Computed values

- Ca3CrN3 [No. 63], temp. 300 K: DFT-r2SCAN intragrain lattice thermal conductivity along a for a grain size of 100 nm 4.8 W/(m·K), lattice thermal conductivity along the b axis within a single 100 nm grain 5.1 W/(m·K), lattice thermal conductivity along the c axis within a single 100 nm grain 6.5 W/(m·K)
- ordered BeSe0.5S0.5 [No. 122], temp. 300 K: DFT-r2SCAN median mean free path of heat-carrying phonons 310 nm, thermal-conductivity-weighted median phonon group velocity 3.8 km/s, median relaxation time τ of the heat carriers 82 ps
- Mg2GaSbN4 [Pmn21], (010) surface, ending in Mg2N2 over GaSbN2, from the bulk band edges: DFT-HSE06 conduction band minimum below the vacuum level 2.89 eV
- Hf2ZrS6 [No. 162]: DFT (LDA) (remark: doubtful: it includes the strain energy of another functional's geometry) formation energy referenced to the P-3m1 phases of HfS2 and ZrS2 0.359 meV atom⁻¹
- CoIr2Pd3 [No. 155]: DFT-PBEsol volume 13.8 Å³ per atom
- CsFeI3 [P63/mmc], no spin: WC (remark: doubtful: it includes the strain energy of another functional's geometry) ΔE relative to the FM-initialized calculation 993.1 meV per Fe atom
- Sc2CF2 [No. 164]: r²SCAN+rVV10 shear modulus G 63.9 GPa, Young's modulus 155 GPa, Poisson's coefficient ν 0.21, ρ_calc 3.82 g/cm^3, hydrostatic bulk modulus 58.8 GPa, universal anisotropy index (5G_V/GR + KV/KR − 6) 4.5
- Cd2OS (3 0 -1) [No. 8], terminated by 2 Cd over CdO2S2, from the bulk band edges: DFT-r2SCAN valence band maximum below the vacuum level 5.83 eV
- a-Nb0.93Ta0.07O2.5: r²SCAN with HSE06's shift (remark: a learned potential made the glass) calculated Tauc gap 4.160 eV
- Mn2VS6 [C2/m]: r²SCAN+rVV10 ωp 1.94 eV, Fermi velocity vF (rms) 2.43 ×10⁵ m/s, ρ·λ 35.2 ×10⁻¹⁶ Ω m², lowest plasma frequency ωp 0.19 eV, ωp,max 2.49 eV, ρλ product along the best axis 22.1 ×10⁻¹⁶ Ω m²
- K6Co2O5 [No. 136]: r²SCAN+U density-of-states mass of conduction electrons 0.62 m₀, Nc at room temperature 1.2e+19 per cm³, energy offset of the next same-spin conduction band 0.64 eV, hole DOS effective mass 30 m₀, effective density of states at the valence band edge at room temperature 4.1e+21 per cm³, spacing between the uppermost valence band and the next one of like spin 0.00 eV
- Y2Sc2Tl2O [I4/mmm], temperature: 300, mass of: Tl, mass: 69.7: Boltzmann equation in r²SCAN, with Tl's mass set to 69.7 (remark: without scattering by electrons; metallic, and in good metals electrons carry most of the heat; the lattice part leaves out scattering by electrons, so may be too high) κl,avg (300 K, BTE, r2SCAN, mass of one element modified) 7.20 W/(m·K), r2SCAN Boltzmann-transport lattice thermal conductivity κl along the best-conducting direction at room temperature after mass substitution on one element 9.22 W/(m·K), κ_lat along the lowest-conductivity axis (T = 300 K, BTE, r²SCAN, mass of one atomic species changed) 3.18 W/(m·K), ratio of κph along the most conductive direction to that along the least conductive at room temperature with one element assigned a different mass (Boltzmann transport, r²SCAN meta-GGA) 2.90, mean phonon thermal conductivity of the isotopically pure crystal at room temperature from the Boltzmann transport equation in r2SCAN, with the mass of one element altered 7.21 W/(m·K), lattice thermal conductivity along the a axis at room temperature from the Boltzmann transport equation in r2SCAN with the atomic mass of one element changed 9.22 W/(m·K)